Calculated properties

Task: estimate the r2SCAN+rVV10 result for monoclinic Ag2AlTe3 (Cc).
Answer: modulus of elasticity in shear 7.9 GPa, E-modulus 22.4 GPa, Poisson coefficient 0.42, ρ_calc 5.71 g/cm³, B 49.4 GPa and universal anisotropy index A^U 3.0

Task: estimate the r2SCAN result for orthorhombic CuS2Y3 (Immm).
Answer: modulus of elasticity in shear 42.8 GPa, E-modulus 110 GPa, Poisson coefficient 0.28, ρ_calc 4.99 g/cm³, B 83.0 GPa and universal anisotropy index A^U 0.75

Task: estimate the r2SCAN+U result for orthorhombic F6FeNi2 (Pbcn).
Answer: modulus of elasticity in shear 36 GPa and E-modulus 97 GPa

Q: What does r2SCAN+rVV10 give for triclinic F7OP (P-1)?
A: The modulus of elasticity in shear is 5 GPa and the E-modulus is 13 GPa.

Q: What does r2SCAN give for orthorhombic As4Ba2Cu3 (Ibam)?
A: The modulus of elasticity in shear is 33.8 GPa, the E-modulus is 85.6 GPa, the Poisson coefficient is 0.27, the ρ_calc is 6.36 g/cm³ and the B is 61.2 GPa.

Q: What does r2SCAN give for orthorhombic Nb13Ta3 (Amm2)?
A: The modulus of elasticity in shear is 32.7 GPa, the E-modulus is 92.6 GPa, the Poisson coefficient is 0.41, the ρ_calc is 10.1 g/cm³, the B is 180 GPa and the universal anisotropy index A^U is 1.3.

Task: estimate the r2SCAN+rVV10 result for triclinic C22H22CoN8O6S2 (P-1).
Answer: modulus of elasticity in shear 7.0 GPa, E-modulus 17.9 GPa, Poisson coefficient 0.28, ρ_calc 1.66 g/cm³, B 11.5 GPa and universal anisotropy index A^U 3.2

Q: What does r2SCAN give for La2HfN2Se2 (I4/mmm)?
A: The modulus of elasticity in shear is 65.5 GPa, the E-modulus is 162 GPa, the Poisson coefficient is 0.24, the ρ_calc is 7.57 g/cm³, the B is 94.6 GPa and the universal anisotropy index A^U is 0.91.

Task: estimate the r2SCAN result for rhombohedral CuPt2Te2 (R-3m).
Answer: modulus of elasticity in shear 33 GPa and E-modulus 90 GPa

Task: estimate the r2SCAN result for tetragonal BaFeNd2S5 (I4/mcm).
Answer: modulus of elasticity in shear 37.9 GPa, E-modulus 95.7 GPa, Poisson coefficient 0.26, ρ_calc 5.07 g/cm³, B 66.7 GPa and universal anisotropy index A^U 0.05

In experiments on LaF3 (P-3c1), the shear modulus is 46 GPa, the Young's modulus is 120 GPa, the Poisson's ratio is 0.32, the density is 5.94 g/cm³ (given as specific gravity) and the bulk modulus is 100 GPa.
Q: What does r2SCAN give for trigonal LaF3 (lanthanum trifluoride) (P-3c1)?
A: The modulus of elasticity in shear is 44.2 GPa, the E-modulus is 117 GPa, the Poisson coefficient is 0.33, the ρ_calc is 5.94 g/cm³, the B is 113 GPa and the universal anisotropy index A^U is 0.56.

Task: estimate the r2SCAN result for Li2CuSn (F-43m).
Answer: modulus of elasticity in shear 38 GPa and E-modulus 93 GPa

Q: What does r2SCAN+rVV10 give for monoclinic KSe4U (C2/m)?
A: The modulus of elasticity in shear is 7 GPa and the E-modulus is 19 GPa.

Task: estimate the r2SCAN result for tetragonal Au3Ba2CaSn4 (P-4m2).
Answer: modulus of elasticity in shear 18.5 GPa, E-modulus 49.9 GPa, Poisson coefficient 0.35, ρ_calc 8.13 g/cm³ and B 53.9 GPa

Task: estimate the r2SCAN result for monoclinic C3Nb2Ti (C2/m).
Answer: modulus of elasticity in shear 212 GPa and E-modulus 514 GPa

Q: What does r2SCAN give for NbCoIr2 (Cmcm)?
A: The modulus of elasticity in shear is 142 GPa, the E-modulus is 365 GPa, the Poisson coefficient is 0.28, the ρ_calc is 15.8 g/cm³, the B is 276 GPa and the universal anisotropy index A^U is 0.12.

Task: estimate the r2SCAN+rVV10 result for tetragonal La4Sb8Zn3 (I-42m).
Answer: modulus of elasticity in shear 35.7 GPa, E-modulus 89.7 GPa, Poisson coefficient 0.26, ρ_calc 7.00 g/cm³, B 59.9 GPa and universal anisotropy index A^U 0.45

Q: What does r2SCAN give for orthorhombic Cu3Ga2Sr (Cmcm)?
A: The modulus of elasticity in shear is 34.8 GPa, the E-modulus is 90.9 GPa, the Poisson coefficient is 0.30, the ρ_calc is 6.59 g/cm³, the B is 76.4 GPa and the universal anisotropy index A^U is 0.24.

Q: What does r2SCAN give for tetragonal Au8Cu (I4/mmm)?
A: The modulus of elasticity in shear is 20.5 GPa, the E-modulus is 59.0 GPa, the Poisson coefficient is 0.44, the ρ_calc is 17.9 g/cm³, the B is 155 GPa and the universal anisotropy index A^U is 0.90.

Q: What does r2SCAN give for monoclinic AlCa3N3 (P2_1/c)?
A: The modulus of elasticity in shear is 53 GPa and the E-modulus is 136 GPa.

Q: What does r2SCAN give for Mg2Pd2H (Cmce)?
A: The modulus of elasticity in shear is 33 GPa and the E-modulus is 90 GPa.

Q: What does r2SCAN give for tetragonal Nb3Zn (P4/nmm)?
A: The modulus of elasticity in shear is 19 GPa and the E-modulus is 56 GPa.

Q: What does r2SCAN give for monoclinic Cl6K3Tb (P2_1/c)?
A: The modulus of elasticity in shear is 7 GPa and the E-modulus is 19 GPa.

Task: estimate the r2SCAN result for monoclinic Sb2ScZn (Cm).
Answer: modulus of elasticity in shear 24.4 GPa, E-modulus 65.3 GPa, Poisson coefficient 0.34, ρ_calc 6.51 g/cm³, B 66.0 GPa and universal anisotropy index A^U 1.0